Computed values

a-SiO<sub>2</sub>/largely crystalline HfO<sub>2</sub> with a mixed WO_x–YbO_x layer (75% W, 25% Yb) / r²SCAN (remark: a learned potential made the glass) / shift in threshold voltage: -0.183 V / thickness increase: 3.942 Å / formation energy E<sub>f</sub> per cation (crystalline oxide reference): 0.073 eV